We ran r2SCAN meta-GGA on KMoOsO6 [P-31m] and found that its unit cell volume (18 atoms) is 277.4 Å³ and its volume per atom is 15.41 Å³.
We ran r2SCAN meta-GGA on Ir$_{3}$ZrB$_{2}$ [P6/mmm, #191] and found that its unit-cell volume is 77.46 Å³ and its number of formula units Z is 1.
When ordered Si$_{0.5}$Ge$_{0.5}$ [P3m1, #156] is calculated with PET-OMAD-S (machine-learned potential), the volume of the conventional unit cell is 127.3 Å³, the number of atoms in the cell is 6 and the volume per atom is 21.22 Å³.
When Zn$_{2}$Ag$_{3}$Y [P6/mmm, #191] is calculated with r2SCAN meta-GGA, the volume of the conventional unit cell (Z = 1) is 113.6 Å³.
We ran DFT (PBEsol) on alpha-Ta2C [P-3m1] and found that its conventional cell volume is 40.90 Å³ and its number of atoms in the cell is 3.
When BiPbPtO$_{6}$ [P312, #149] is calculated with MACE-MPA-0 (machine-learned potential), the conventional cell volume (9 atoms) is 134.3 Å³.
We ran PET-OMat-S+D3(BJ) (machine-learned potential) on W$_{2}$Se$_{3}$Te [Pmn2$_{1}$, #31] and found that its volume of the conventional unit cell is 255.1 Å³ and its number of formula units Z is 2.
We ran r2SCAN meta-GGA on LiBiC$_{2}$O$_{6}$ [Pmc2$_{1}$, #26] and found that its unit cell volume is 242.0 Å³ and its number of atoms in the cell is 20.
We ran r²SCAN+rVV10 on Ag$_{3}$Al [Pm$\bar{3}$m, #221] and found that its cell volume V (4 atoms) is 65.79 Å³.
We ran SevenNet-l3i5+D3(BJ) (machine-learned potential) on Ta$_{3}$SbN$_{4}$O$_{4}$ [Cm, #8] and found that its unit cell volume is 328.5 Å³, its number of atoms in the cell is 24 and its volume per atom is 13.69 Å³.
When Ta4Nb2C3As3 [C2/c] is calculated with r2SCAN meta-GGA, the volume of the unit cell (Z = 4) is 685.0 Å³ and the volume per atom is 14.27 Å³.
We ran DFT (PBE) on InSc$_{3}$YN$_{5}$ [Imm2, #44] and found that its unit cell volume is 250.5 Å³, its number of atoms in the cell is 20 and its volume per atom is 12.52 Å³.
We ran r2SCAN meta-GGA on Zn$_{4}$AgCu [P4/mmm, #123] and found that its unit cell volume is 83.76 Å³, its number of formula units Z is 1 and its volume per atom is 13.96 Å³.
We ran DFT (PBE) on barium nickel tungstate [Fm$\bar{3}$m, #225] and found that its volume of the unit cell (40 atoms) is 538.0 Å³ and its volume per atom is 13.45 Å³.
We ran rev-vdW-DF2 on Rb2TlGaCl6 [P4/mmm] and found that its unit cell volume (10 atoms) is 307.4 Å³.
We ran MACE-MPA-0 (machine-learned potential) on WMnCaO$_{6}$ [P312, #149] and found that its unit-cell volume is 116.7 Å³ and its number of formula units Z is 1.
We ran DFT-LDA on Mo$_{2}$SnCGe$_{2}$ [I$\bar{4}$m2, #119] and found that its cell volume is 224.3 Å³, its number of formula units Z is 2 and its volume per atom is 18.69 Å³.
We ran r²SCANh on Cs2AuI [Fm-3m] and found that its conventional cell volume (Z = 4) is 715.7 Å³.
When FeLa$_{2}$CaO$_{6}$ [R$\bar{3}$, #148] is calculated with PET-OMat-S (machine-learned potential), the cell volume V (hexagonal axes, Z = 3) is 402.2 Å³.
When TiSc$_{4}$N$_{5}$ [I4/mmm, #139] is calculated with r2SCAN meta-GGA, the unit cell volume (Z = 2) is 218.9 Å³.
We ran r²SCAN+rVV10 on CaBaSi [P$\bar{6}$2m, #189] and found that its conventional cell volume (Z = 3) is 294.5 Å³ and its volume per atom is 32.72 Å³.
When GaZn$_{3}$Li [Cmcm, #63] is calculated with r2SCAN meta-GGA, the cell volume V (20 atoms) is 301.2 Å³.
We ran PET-OMat-S (machine-learned potential) on Cd$_{2}$Ba [P6/mmm, #191] (remark: doubtful: it relaxed to a cell whose proportions differ from the given one's by over 8%) and found that its unit cell volume is 103.8 Å³, its number of formula units Z is 1 and its volume per atom is 34.60 Å³.
When strontium tellurate [P2/c, #13] is calculated with DFT (PBEsol), the unit cell volume (Z = 2) is 174.3 Å³.
When CsKCdCl4 [P21/m] is calculated with r²SCAN+rVV10, the cell volume (14 atoms) is 459.1 Å³.
We ran DFT-LDA on CuRh [Cmmm, #65] and found that its unit cell volume is 50.05 Å³, its number of formula units Z is 2 and its volume per atom is 12.51 Å³.
We ran r²SCAN+rVV10 on Ca$_{4}$LiNaSb$_{2}$O$_{2}$ [I4/mmm, #139] and found that its unit cell volume is 403.6 Å³ and its number of formula units Z is 2.
We ran rev-vdW-DF2 on Sn$_{5}$AgSb$_{3}$P [R3m, #160] and found that its volume of the conventional unit cell (hexagonal axes, 30 atoms) is 804.9 Å³.
We ran r2SCAN meta-GGA on AgCuHgF6 [P4_2nm] and found that its unit cell volume (Z = 2) is 254.0 Å³.
When Ti8VReOs2B12 [Pmmm] is calculated with DFT (PBEsol), the volume of the unit cell (Z = 1) is 235.4 Å³.
When ZnCdSe$_{2}$ [P$\bar{4}$m2, #115] is calculated with DFT (PBEsol), the unit cell volume is 100.7 Å³ and the number of formula units Z is 1.
We ran PET-OMat-S+D3(BJ) (machine-learned potential) on VTlK$_{2}$Se$_{4}$ [I$\bar{4}$2m, #121] and found that its cell volume (16 atoms) is 469.0 Å³.